DFT results

* SnS₂/PbBi₂Te₄ heterobilayer: HSE06 with r2SCAN's spin-orbit shift computed energy gap of SnS₂ 2.46 eV
* Si₀.₈₇₅Sn₀.₁₂₅–Si₀.₃₄₃₇₅Ge₀.₅₆₂₅Sn₀.₀₉₃₇₅ heterointerface (substrate: Ge(001)): HSE06+SOC conduction band discontinuity ΔE_c (positive if higher in Si₀.₃₄₃₇₅Ge₀.₅₆₂₅Sn₀.₀₉₃₇₅) 0.459 eV, computed energy gap of Si₀.₃₄₃₇₅Ge₀.₅₆₂₅Sn₀.₀₉₃₇₅ 0.843 eV
* Ga₂Mg₂Te₅ (P-3m1): HSE06 hybrid DFT magnitude of the HSE06 band gap change under 1% in-plane tensile strain 84.6 meV
* Ce₄Cl₃NS₃(110) slab (Cmc2₁), top layer S, then 2 Cl: r2SCAN meta-GGA energy of occupied surface states above the valence band maximum 0.22 eV, half the trace of the surface stress tensor (tensile positive) 0.5 N/m